Crystal	Space group	System	Method	Result
Pb₄O(BO₃)(PO₄)	P2₁/c	vacant B site	r2SCAN with HSE06 band edges	zero phonon line (electron capture at charge -1) 2.24 eV; classical barrier to nonradiative capture (electron capture at charge -1) 0.01 eV
Zr-Ir-In compound ZrIr₂In	P4/mmm	-	DFT (r2SCAN)	lattice constant a 4.327 Å; lattice constant c 3.663 Å
TiWN2	P41	-	DFT (r2SCAN)	density 11.03 g/cm³; cohesive energy 6.75 eV/atom
Rb₃PO₄	Pnma	-	DFT (r2SCAN)	energy of formation -2.4 eV per atom
Y-Ir-In compound Y₄IrIn	F-43m	-	DFT (r2SCAN)	energy of formation -0.7 eV per atom
rubidium barium bismuth oxide RbBaBiO₄	I4mm	-	DFT (r2SCAN)	mean Bader basin volume (Rb) 23.8 Å³; mean Bader basin volume (Ba) 25.4 Å³; mean Bader basin volume (Bi) 12.5 Å³; mean Bader basin volume (O) 15.5 Å³
Tl3La2ScS6	C2/m	-	r2SCAN+rVV10	energy above hull 32 meV/atom; cohesive energy 4.85 eV/atom; density 5.83 g/cm³; formation energy with spin-orbit coupling -1.633 eV/atom
BaTaH7	P21	-	r2SCAN+SOC	valence spin splitting 44 meV; conduction spin splitting 6 meV; conduction spin splitting coefficient α 0.12 eV Å